r2SCAN+U gives MgThNpO6 (P-31c) an electric field gradient V_zz at Mg of 0.27 ×10²¹ V/m², an asymmetry parameter of the electric field gradient at Mg of 0.00, a magnitude of e²qQ/h at the Mg site of 1.28 MHz, a position of the highest-frequency peak in the magnesium NQR spectrum of 0.385 MHz, an electric field gradient V_zz at Th of -12.7 ×10²¹ V/m² and an asymmetry parameter of the electric field gradient at Th of 0.00.

r2SCAN+rVV10 gives zinc phosphorus trisulfide (R-3, #148) an electric field gradient V_zz at S of 17.4 ×10²¹ V/m², an asymmetry parameter of the electric field gradient at S of 0.09, a magnitude of e²qQ/h at the S site of 29.2 MHz and a position of the highest-frequency peak in the sulfur NQR spectrum of 14.6 MHz.

r2SCAN gives intermetallic Mn₂NiPt₈ (C2/m, #12) an electric field gradient V_zz at Mn of -1.75 ×10²¹ V/m², a magnitude of e²qQ/h at the Mn site of 14.0 MHz, a position of the highest-frequency peak in the manganese NQR spectrum of 4.18 MHz, an electric field gradient V_zz at Ni of -3.66 ×10²¹ V/m² and an asymmetry parameter of the electric field gradient at Ni of 0.56.

r2SCAN gives Ca₂HfSnN₄ (calcium hafnium tin nitride) (P2/m, #10) an electric field gradient V_zz at Hf of 10.8 ×10²¹ V/m², an asymmetry parameter of the electric field gradient at Hf of 0.55, a magnitude of e²qQ/h at the Hf site of 878 MHz, a position of the highest-frequency peak in the hafnium NQR spectrum of 182 MHz, an electric field gradient V_zz at Sn of 5.93 ×10²¹ V/m² and an asymmetry parameter of the electric field gradient at Sn of 0.35.

r2SCAN predicts that Cr₆CN₃ (P1, #1) has an electric field gradient V_zz at C of 0.79 ×10²¹ V/m² and an asymmetry parameter of the electric field gradient at C of 0.11.

r2SCAN+rVV10 predicts that Cs₂MgU₂Se₆ (cesium magnesium uranium selenide) (C2/m, #12) has an electric field gradient V_zz at Cs of -12.4 ×10²¹ V/m², an asymmetry parameter of the electric field gradient at Cs of 0.04, a magnitude of e²qQ/h at the Cs site of 1.03 MHz, a position of the highest-frequency peak in the cesium NQR spectrum of 0.220 MHz, an electric field gradient V_zz at Mg of -0.16 ×10²¹ V/m² and an asymmetry parameter of the electric field gradient at Mg of 0.47.

r2SCAN gives intermetallic Y₂CoGa (Amm2, #38) an electric field gradient V_zz at Co of 4.89 ×10²¹ V/m², an asymmetry parameter of the electric field gradient at Co of 0.26, a magnitude of e²qQ/h at the Co site of 49.7 MHz, a position of the highest-frequency peak in the cobalt NQR spectrum of 10.6 MHz, an electric field gradient V_zz at Ga of 8.50 ×10²¹ V/m² and an asymmetry parameter of the electric field gradient at Ga of 0.39.

r2SCAN gives La₂Rh₅Sb₂ (lanthanum rhodium antimonide) (P4/mmm, #123) an electric field gradient V_zz at Sb of 20.9 ×10²¹ V/m², an asymmetry parameter of the electric field gradient at Sb of 0.00, a magnitude of e²qQ/h at the Sb site of 275 MHz and a position of the highest-frequency peak in the antimony NQR spectrum of 82.4 MHz.